First-principles data

compound; symmetry; functional; result
HfTiN2; R-3m; GGA-PBEsol; "volume of the conventional unit cell (hexagonal axes, 12 atoms) 124.5 Å³; volume per atom 10.37 Å³"
ZnCaSrN2; No. 63; LDA; "volume of the conventional unit cell 331.8 Å³; number of atoms in the cell 20; volume per atom 16.59 Å³"
Sr4Cu2Au5; P2/m; r²SCAN; volume of the conventional unit cell (11 atoms) 276.4 Å³
Fe2Co3Ni2; C2/m; MACE-MPA-0 (machine-learned potential); "volume of the conventional unit cell 157.5 Å³; number of atoms in the cell 14"
Pd4Ru2Os; No. 12; PET-MAD-S 1.6 (machine-learned potential); volume of the conventional unit cell (Z = 2) 199.7 Å³
Cu2Ag3Zr3; No. 189; PET-OMAD-S (machine-learned potential); volume of the conventional unit cell (Z = 1) 140.7 Å³
Sn2Co2Ni; No. 156; HSE03; volume of the conventional unit cell (Z = 1) 75.05 Å³
Al3LuC3; No. 194; PET-OMAD-S (machine-learned potential); volume of the conventional unit cell (Z = 2) 167.5 Å³
Al2CuAg; No. 99; PET-OMat-S (machine-learned potential); "volume of the conventional unit cell (4 atoms) 61.39 Å³; volume per atom 15.35 Å³"
BaSrAg; C2/m; r²SCAN; "volume of the conventional unit cell (12 atoms) 486.4 Å³; volume per atom 40.53 Å³"
LaZnAs; P63/mmc; r2SCAN+D3(BJ); "volume of the conventional unit cell (6 atoms) 132.4 Å³; volume per atom 22.06 Å³"
In2CS; No. 160; GGA-PBE; "volume of the conventional unit cell (hexagonal axes, Z = 3) 256.8 Å³; volume per atom 21.40 Å³"